* antifluorite Li2Te in Fm-3m, carriers: holes: PBEsol, with the gap widened to HSE06's electronic permittivity with the gap widened to HSE06's 4.6, static permittivity with the gap widened to HSE06's 8.0
* rock-salt BaTe in #225, carriers: electrons: PBEsol, with the gap widened to HSE06's electronic permittivity with the gap widened to HSE06's 5.3, static permittivity with the gap widened to HSE06's 12.4
* Cu₃K₃P₂ in #166, carriers: electrons: PBEsol, with the gap widened to HSE06's electronic permittivity with the gap widened to HSE06's 6.5, static permittivity with the gap widened to HSE06's 11.3
* NbKTe₂ in #194, carriers: electrons: PBEsol, with the gap widened to HSE06's electronic permittivity with the gap widened to HSE06's 11.4, static permittivity with the gap widened to HSE06's 13.2
* rock-salt TlCl, carriers: electrons: PBEsol, with the gap widened to HSE06's electronic permittivity with the gap widened to HSE06's 4.1, static permittivity with the gap widened to HSE06's 20.1